First-principles data

orthorhombic Ti₄V₃Mn₅ (Amm2) by r²SCAN -> bulk modulus B 110 GPa
rhombohedral CaMg₂Au₂Zn₂ (R3̄m) by r²SCAN -> mean Ca Bader volume 14.7 Å^3, mean Mg Bader volume 6.9 Å^3, mean Au Bader volume 36.4 Å^3, mean Zn Bader volume 20.5 Å^3